DFT results

Within r2SCAN meta-GGA, KYSiS4 (space group No. 4) is found to have a ρ_calc of 2.72 g/cm³, an energy relative to the most stable decomposition products of -38 meV per atom and a cohesive energy Ec of 4.71 eV per atom.
Within r2SCAN meta-GGA, ZrCoNi2 (space group No. 123) is found to have a log-log slope of magnetic moment versus volume of 1.97 and a bulk modulus B of 180 GPa.
beta-InSe was studied in r2SCAN meta-GGA, where its hole Fröhlich polaron binding energy equals 15 meV and its Fröhlich binding energy for electrons equals 7 meV.
Within r2SCAN meta-GGA, Y3Ru2Zn9 (space group Immm) is found to have a ⟨q_Bader⟩(Y) of 1.66 e, a ⟨q_Bader⟩(Ru) of -0.93 e and a ⟨q_Bader⟩(Zn) of -0.35 e.
ordered In0.5Al0.5N (space group No. 166) (+1.2% biaxial strain in the (0001) plane) was studied in DFT (PBEsol), where its E(ε) − E(0) equals 4.344 meV per atom and its average in-plane stress (tensile positive) equals 5.794 GPa.
Within r2SCAN meta-GGA, CaZn3F8 (space group No. 8) is found to have a C44 of 22.9 GPa, a C55 of 23.6 GPa, a C66 of 22.7 GPa, a C15 of 3.9 GPa, a C25 of 10.3 GPa and a C35 of 3.2 GPa.
Within r2SCAN+rVV10, SrTeSe3 (space group No. 62) is found to have a volume per atom of 29.5 Å³/atom.
Within r2SCAN meta-GGA, BaCa2LaCu (space group P4/mmm) is found to have a rigidity modulus of 12.9 GPa, a modulus of elasticity of 32.5 GPa, a lateral contraction ratio ν of 0.26, a ρ_calc of 3.52 g/cm³, a bulk modulus B of 22.8 GPa and a universal elastic anisotropy index of 0.33.
HgCd2S3 (space group No. 9) was studied in r2SCAN + SOC (remark: The undoped crystal's own electrons and holes change the coefficient by 10 μV/K or more up to 10¹⁸ per cm³ at 900 K, and the second set's often at heavier doping and lower temperature too. Those values hang on the gap, and on giving electrons and holes the same relaxation time. r2SCAN usually makes a gap too narrow. HSE06 gives these bands a gap of 1.51 eV), where its S_undoped(600 K) with DOS scattering equals -744 uV/K and its S_undoped(900 K) with DOS scattering equals -482 uV/K.
Within r2SCAN meta-GGA, a (0001)-oriented dolomite-type MgSn(BO3)2 surface (top layer a half-occupied layer of Mg, then BO3) is found to have an outward displacement of the outermost Mg atoms relative to the slab centre of -0.63 Å.
Within HSE06 hybrid DFT, full-Heusler YPd2Bi is found to have a calculated VBM–CBM gap of 0.00 eV.
Within DD-r2SCANH, Ba3Sc4O9 (space group No. 148) (+4.5% biaxial strain in the (11-20) plane) is found to have a calculated VBM–CBM gap of 5.65 eV.
Ta2Nb2CN (space group No. 156) (-1% biaxial strain in the (11-20) plane) was studied in PET-OMat-S (machine-learned potential), where its lowest q = 0 optical phonon frequency ν_opt (minus sign if imaginary) equals 54.65 1/cm.
Ni2Zn3Ge (space group No. 227) was studied in G0W0@r2SCAN, where its G0W0 quasiparticle lifetime of electrons 2 eV above the Fermi level equals 12.6 fs, its inelastic mean free path of electrons at 2 eV from one-shot GW equals 9.1 nm, its inelastic mean free path of electrons at 5 eV from one-shot GW equals 2.5 nm, its quasihole lifetime at 2 eV from one-shot GW equals 7.5 fs and its hole λ_inel (2 eV, G₀W₀) equals 0.6 nm.
ordered Sn0.75Ge0.25 (space group No. 9) was studied in DFT (PBEsol), where its ρ_calc equals 5.64 g/cm³, its energy relative to the most stable decomposition products equals 52 meV per atom and its electronic density of states at the Fermi level N(EF) equals 0.03 per eV per atom.
a (001)-oriented CaCr(PO4)2 surface (space group No. 12) (top layer a half-occupied layer of Ca, then O, from the bulk band edges) was studied in HSE06 hybrid DFT, where its surface ionization potential equals 6.16 eV.
TiNb2Ga2 (space group No. 127) was studied in r2SCAN meta-GGA, where its ⟨q_Bader⟩(Ti) equals 1.13 e, its ⟨q_Bader⟩(Nb) equals 0.59 e and its ⟨q_Bader⟩(Ga) equals -1.16 e.
CaZn2Cl6 (space group No. 12) was studied in r2SCAN+rVV10, where its convex hull distance ΔE_hull equals 44 meV per atom, its cohesive energy Ec equals 3.34 eV per atom and its ρ_calc equals 2.71 g/cm³.
Within r2SCAN meta-GGA, ScWFe (space group No. 74) is found to have a rigidity modulus of 67.2 GPa, a modulus of elasticity of 174 GPa, a lateral contraction ratio ν of 0.30, a ρ_calc of 9.62 g/cm³, a bulk modulus B of 139 GPa and a universal elastic anisotropy index of 0.21.
MgHf2Rh2 (space group No. 127) was studied in r2SCAN meta-GGA, where its mean imaginary part of the interband dielectric function from 800 to 2500 nm equals 32.
Within r2SCAN+U, KCoO2 (space group No. 129) is found to have an electron eff. mass (ab plane) of 3.8 m_0 and an electron effective mass along [001] of 5.9 m_0.
GdCuO2 (space group No. 166) was studied in r2SCAN shifted to the HSE06 gap, where its E_onset (direct absorption, α = 1/μm) equals 3.99 eV, its calculated E_onset − Eg equals 0.10 eV, its E_onset (direct absorption, α = 10/μm) equals 4.05 eV, its linear absorption coefficient (direct transitions, 589 nm) equals 0.00 per μm and its limiting efficiency of a 0.5-micrometre-thick solar cell based on the direct absorption spectrum equals 0.0 %.
Within r2SCAN+rVV10, Tl2AcScTe4 (space group No. 10) is found to have an average electron effective mass of 0.74 m_0.
Within r2SCAN+rVV10, YInSe3 (space group No. 156) is found to have a rigidity modulus of 16.7 GPa, a modulus of elasticity of 43.4 GPa, a lateral contraction ratio ν of 0.30, a ρ_calc of 5.09 g/cm³, a bulk modulus B of 33.6 GPa and a universal elastic anisotropy index of 1.3.
Within r2SCAN meta-GGA, a F-for-O substitution neighboring a P-for-Si substitution in ZrSiO4 (space group No. 141) (remark: the host may rearrange around F_O(-1)) is found to have an E_bind (> 0 is attractive) for (F_O-P_Si)⁰ from F_O⁻¹ + P_Si⁺¹ of 1.99 eV.
CaPd2Ge (space group No. 62) was studied in r2SCAN meta-GGA, where its bare conduction-electron plasma energy Ep equals 3.69 eV, its minimum principal-axis bare plasma energy ħω_p,min equals 3.31 eV, its lowest plasmon energy equals 12.63 eV, its percentage of solar radiation absorbed by an opaque slab equals 47 %, its visible transmittance T_vis at a film thickness of 10 nm equals 28 % and its spectral width of the hyperbolic regime equals 0.00 eV.
Within r2SCAN meta-GGA, SrGeTeO6 (space group P312) (remark: signs depend on the cell's orientation) is found to have a piezoelectric coefficient d14 of -2.2 pC/N and a piezoelectric coefficient d22 of -0.8 pC/N.
Within r2SCAN meta-GGA, Ti13Ir8Al9 (space group No. 160) is found to have a calculated Eg (with SOC) of 0.00 eV.
Ca4Ag3Ga (space group No. 25) was studied in r2SCAN meta-GGA, where its calculated VBM–CBM gap equals 0.00 eV.
Within r2SCAN meta-GGA, LaMnN2 (space group No. 59) is found to have a mean atoms-in-molecules (AIM) basin volume for La of 18.4 Å^3, a mean atoms-in-molecules (AIM) basin volume for Mn of 9.0 Å^3 and a mean atoms-in-molecules (AIM) basin volume for N of 13.1 Å^3.
TlCuGa2Te4 (space group No. 121) was studied in r2SCAN meta-GGA, where its formation energy from the elements equals -0.19 eV per atom.
NiAs-type ScTe (space group No. 194) (-1.5% biaxial strain in the (10-10) plane) was studied in DFT-LDA, where its D(E) averaged from about 0.2 eV below to about 0.2 eV above EF equals 0.774 states/eV per atom, its E(ε) − E(0) equals 4.642 meV per atom and its average in-plane stress (tensile positive) equals -2.005 GPa.